TaIrTe4 (Cm) | r²SCAN+rVV10 | distance to the convex hull: 9 meV per atom | cohesive energy: 4.74 eV atom⁻¹ | DOS at E$_{F}$: 0.07 per eV per atom | bare Sommerfeld coefficient: 1.02 mJ/(mol K²) | theoretical density: 9.12 g cm⁻³ | energy of formation including the spin-orbit interaction: -0.398 eV atom⁻¹
a-Zr$_{76}$Ni$_{24}$ | DFT-r2SCAN (remark: a learned potential made the glass) | vibrational entropy S$_{vib}$ at 300 K: 4.67 k_B per atom | zero-point vibrational energy: 25.0 meV per atom
GaRh$_{2}$Zn (No. 123) | DFT-r2SCAN | distance to the convex hull: 12 meV per atom | cohesive energy: 4.46 eV atom⁻¹ | DOS at E$_{F}$: 0.27 per eV per atom | bare Sommerfeld coefficient: 2.56 mJ/(mol K²) | theoretical density: 10.6 g cm⁻³
SrRhTeO6 (P-31c) | DFT-r2SCAN | constant-volume heat capacity (Cv, 50 K): 27.9 J/(mol K) | constant-volume heat capacity (Cv, 100 K): 69.3 J/(mol K) | constant-volume heat capacity (Cv, 200 K): 130.5 J/(mol K) | constant-volume heat capacity (Cv, 298 K): 167.4 J/(mol K) | constant-volume heat capacity (Cv, 600 K): 206.1 J/(mol K) | constant-volume heat capacity (Cv, 1000 K): 217.8 J/(mol K)
Ir$_{2}$Ni (No. 164), cell parameters taken from RuIr$_{2}$ | PBEsol+DMFT | Sommerfeld constant: 12.762 mJ/(mol K²)
B$_{4}$Co$_{4}$Sm (No. 86) | DFT-r2SCAN | DOS at E$_{F}$: 0.40 per eV per atom | bare Sommerfeld coefficient: 8.37 mJ/(mol K²) | theoretical density: 7.77 g cm⁻³ | total magnetization excluding 4f moments: 0.00 μB per formula unit
O$_{6}$Pb$_{2}$SbY (No. 15) | DFT-r2SCAN | constant-volume heat capacity (Cv, 50 K): 56 J/(mol K) | constant-volume heat capacity (Cv, 100 K): 110 J/(mol K) | constant-volume heat capacity (Cv, 200 K): 175 J/(mol K) | constant-volume heat capacity (Cv, 298 K): 206 J/(mol K) | constant-volume heat capacity (Cv, 600 K): 236 J/(mol K) | constant-volume heat capacity (Cv, 1000 K): 244 J/(mol K)
orthorhombic Al₂NiTb (#63) | DFT-r2SCAN | distance to the convex hull: 0.0 meV per atom | DOS at E$_{F}$: 0.40 per eV per atom | bare Sommerfeld coefficient: 3.76 mJ/(mol K²) | theoretical density: 6.34 g cm⁻³
Ag2PdSn (F-43m) | DFT-r2SCAN | distance to the convex hull: 99 meV per atom | cohesive energy: 3.43 eV atom⁻¹ | DOS at E$_{F}$: 0.31 per eV per atom | bare Sommerfeld coefficient: 2.96 mJ/(mol K²) | theoretical density: 10.35 g cm⁻³ | energy of formation including the spin-orbit interaction: -0.149 eV atom⁻¹
CaGeZn (No. 194) | DFT-r2SCAN | distance to the convex hull: 28 meV per atom | cohesive energy: 3.07 eV atom⁻¹ | DOS at E$_{F}$: 0.23 per eV per atom | bare Sommerfeld coefficient: 1.65 mJ/(mol K²) | theoretical density: 4.50 g cm⁻³
C$_{3}$Mo$_{2}$Zr$_{2}$ (No. 12) | r²SCAN, quasi-harmonic to first order, at constant pressure, with the electrons' part, if any | heat capacity at constant pressure at 300 K (r2SCAN): 135.8 J/(mol K)
S$_{8}$SnZr$_{4}$ (No. 166) | DFT-r2SCAN | distance to the convex hull: 65 meV per atom | cohesive energy: 5.41 eV atom⁻¹ | DOS at E$_{F}$: 0.40 per eV per atom | bare Sommerfeld coefficient: 12.2 mJ/(mol K²) | theoretical density: 3.91 g cm⁻³ | energy of formation including the spin-orbit interaction: -1.588 eV atom⁻¹
NbO$_{3}$Sr (No. 63) | DFT-r2SCAN | distance to the convex hull: 89 meV per atom | cohesive energy: 6.36 eV atom⁻¹ | DOS at E$_{F}$: 0.21 per eV per atom | bare Sommerfeld coefficient: 2.45 mJ/(mol K²) | theoretical density: 5.58 g cm⁻³
NiIr2Zn3 (Cmmm) | DFT-r2SCAN | distance to the convex hull: 26 meV per atom | cohesive energy: 4.11 eV atom⁻¹ | DOS at E$_{F}$: 0.40 per eV per atom | bare Sommerfeld coefficient: 5.58 mJ/(mol K²) | theoretical density: 13.64 g cm⁻³ | energy of formation including the spin-orbit interaction: -0.210 eV atom⁻¹
C$_{4}$GeTa$_{2}$Ti (No. 160) | PBEsol+DMFT | Sommerfeld constant: 2.864 mJ/(mol K²)
orthorhombic ScNaCl₄ (#60) | r²SCAN+rVV10 | constant-volume heat capacity (Cv, 50 K): 46.2 J/(mol K) | constant-volume heat capacity (Cv, 100 K): 93.0 J/(mol K) | constant-volume heat capacity (Cv, 200 K): 129.0 J/(mol K) | constant-volume heat capacity (Cv, 298 K): 139.2 J/(mol K) | constant-volume heat capacity (Cv, 600 K): 147.0 J/(mol K) | constant-volume heat capacity (Cv, 1000 K): 148.8 J/(mol K)
CuNi (No. 221) | PBEsol+DMFT | Sommerfeld constant: 16.928 mJ/(mol K²)
AlH$_{2}$Na$_{3}$O$_{9}$P$_{2}$ (No. 12) | DFT-r2SCAN | constant-volume heat capacity (Cv, 50 K): 39 J/(mol K) | constant-volume heat capacity (Cv, 100 K): 107 J/(mol K) | constant-volume heat capacity (Cv, 200 K): 207 J/(mol K) | constant-volume heat capacity (Cv, 298 K): 267 J/(mol K) | constant-volume heat capacity (Cv, 600 K): 354 J/(mol K) | constant-volume heat capacity (Cv, 1000 K): 388 J/(mol K)
BaCr$_{2}$Te$_{4}$ (No. 62) | PET-OMat, harmonic, at constant volume, on a structure that the potential relaxed and DFT didn't | constant-volume heat capacity C$_{V}$ at 298 K (MLIP, harmonic approximation): 169.4 J/(mol K)
CsB3O5 (P212121) | DFT-r2SCAN | constant-volume heat capacity (Cv, 50 K): 34.2 J/(mol K) | constant-volume heat capacity (Cv, 100 K): 56.7 J/(mol K) | constant-volume heat capacity (Cv, 200 K): 91.8 J/(mol K) | constant-volume heat capacity (Cv, 298 K): 122.4 J/(mol K) | constant-volume heat capacity (Cv, 600 K): 178.2 J/(mol K) | constant-volume heat capacity (Cv, 1000 K): 204.3 J/(mol K)
AuNb$_{3}$ (No. 223) | DFT-r2SCAN | distance to the convex hull: 5 meV per atom | cohesive energy: 5.81 eV atom⁻¹ | DOS at E$_{F}$: 1.39 per eV per atom | bare Sommerfeld coefficient: 13.08 mJ/(mol K²) | theoretical density: 11.12 g cm⁻³ | energy of formation including the spin-orbit interaction: -0.162 eV atom⁻¹ [lab value: Sommerfeld coefficient 22.84 mJ/(mol K²) (A15)]
BaCaGaGe (No. 38) | DFT-r2SCAN | distance to the convex hull: 63 meV per atom | cohesive energy: 3.33 eV atom⁻¹ | DOS at E$_{F}$: 0.34 per eV per atom | bare Sommerfeld coefficient: 3.20 mJ/(mol K²) | theoretical density: 4.31 g cm⁻³
CuNiRh (No. 156) | PBEsol+DMFT | Sommerfeld constant: 23.151 mJ/(mol K²)
Ag$_{7}$Al$_{12}$Ca$_{2}$ (No. 174) | DFT-r2SCAN | distance to the convex hull: 64 meV per atom | cohesive energy: 3.33 eV atom⁻¹ | DOS at E$_{F}$: 0.31 per eV per atom | bare Sommerfeld coefficient: 15.3 mJ/(mol K²) | theoretical density: 4.95 g cm⁻³
Pd$_{8}$W (No. 139) | DFT-r2SCAN | distance to the convex hull: 0.0 meV per atom | cohesive energy: 4.64 eV atom⁻¹ | DOS at E$_{F}$: 0.65 per eV per atom | bare Sommerfeld coefficient: 13.86 mJ/(mol K²) | theoretical density: 12.86 g cm⁻³ | energy of formation including the spin-orbit interaction: -0.103 eV atom⁻¹
NiS$_{6}$Ti$_{3}$ (No. 148) | PBEsol+DMFT | Sommerfeld constant: 11.94 mJ/(mol K²) [lab value: Ni0.3333TiS2 (alloy): Sommerfeld coefficient 10 mJ/(mol K²)]
LaRuSiSn (No. 11), cell parameters taken from LaRuGeSi | PBEsol+DMFT | Sommerfeld constant: 3.544 mJ/(mol K²)
GaScZr (No. 194) | DFT-r2SCAN | distance to the convex hull: 38 meV per atom | cohesive energy: 4.68 eV atom⁻¹ | DOS at E$_{F}$: 0.45 per eV per atom | bare Sommerfeld coefficient: 3.21 mJ/(mol K²) | theoretical density: 5.64 g cm⁻³
WMo2O8 (P-3m1), sheet, 1 layer | PBEsol+DMFT | Sommerfeld constant: 7.34 mJ/(mol K²)
CrNb$_{2}$S$_{6}$ (No. 12) | r²SCAN+rVV10 | constant-volume heat capacity (Cv, 50 K): 39.6 J/(mol K) | constant-volume heat capacity (Cv, 100 K): 100.8 J/(mol K) | constant-volume heat capacity (Cv, 200 K): 173.7 J/(mol K) | constant-volume heat capacity (Cv, 298 K): 198.9 J/(mol K) | constant-volume heat capacity (Cv, 600 K): 217.8 J/(mol K) | constant-volume heat capacity (Cv, 1000 K): 222.3 J/(mol K)
Ce2SI2 (R-3m) | r²SCAN+rVV10 | distance to the convex hull: 0.0 meV per atom | cohesive energy: 4.83 eV atom⁻¹ | DOS at E$_{F}$: 0.39 per eV per atom | bare Sommerfeld coefficient: 4.65 mJ/(mol K²) | theoretical density: 5.70 g cm⁻³ | energy of formation including the spin-orbit interaction: -1.881 eV atom⁻¹
MgSr$_{4}$ (No. 139) | DFT-r2SCAN | distance to the convex hull: 23 meV per atom | cohesive energy: 1.79 eV atom⁻¹ | DOS at E$_{F}$: 1.00 per eV per atom | bare Sommerfeld coefficient: 11.80 mJ/(mol K²) | theoretical density: 2.53 g cm⁻³